{"formula": "PbLu2S4", "sg": "Pnma", "xc": "DFT (r2SCAN)", "electron density of states mass [m_e]": 1.3, "effective density of conduction states at 300 K [per cm³]": 3.7e+19, "distance to the next conduction band [eV]": 0.00, "hole mass [m_e]": 1.2, "hole density of states mass [m_e]": 2.5, "effective density of valence states at 300 K [per cm³]": 9.8e+19}
{"formula": "LaIn2Bi2", "sg": "Cmcm", "xc": "r²SCAN+rVV10", "plasma frequency [eV]": 4.25, "rms Fermi velocity [×10⁵ m/s]": 7.13, "resistivity times mean free path [×10⁻¹⁶ Ω m²]": 21.6, "lowest plasma frequency [eV]": 2.20, "highest plasma frequency [eV]": 5.30, "resistivity times mean free path along best axis [×10⁻¹⁶ Ω m²]": 14.6}
{"formula": "Pb9(ClO4)2F16", "sg": "R-3", "xc": "r²SCAN with spin–orbit coupling", "r2SCAN gap with the coupling [eV]": 4.94}
{"formula": "TaNbN2", "sg": "P-6", "case": "(10-12) facet", "xc": "DFT (r2SCAN)", "surface energy [J/m2]": 2.53}
{"formula": "Y6Hg2AlIn3", "sg": "I4mm", "xc": "PET-MAD-S 1.6 (machine-learned potential)", "volume [Å³/atom]": 25.7}
{"formula": "wurtzite GaN", "sg": "P63mc", "case": "electrons", "xc": "r²SCAN with spin–orbit coupling", "Seebeck coefficient at 600 K (doping 1e+18 per cm³) [μV/K]": -370, "Seebeck coefficient at 600 K (doping 1e+19 per cm³) [μV/K]": -184, "Seebeck coefficient at 600 K (doping 1e+20 per cm³) [μV/K]": -58}
{"formula": "Ba3Ca2Au4", "sg": "C2/m", "xc": "DFT (r2SCAN)", "elastic constant (C46) [GPa]": 5.0}
{"formula": "ZrIr2Pt", "sg": "P4/mmm", "xc": "DFT (LDA)", "lowest optical phonon at the zone centre (negative if imaginary) [cm⁻¹]": 138.8}